SnRe3As6 (Fmm2), element: Sn | a learned potential, harmonic, on a structure that the potential relaxed and DFT didn't | single-axis rms vibrational amplitude of tin at 298 K with a machine learning interatomic potential 0.063 Å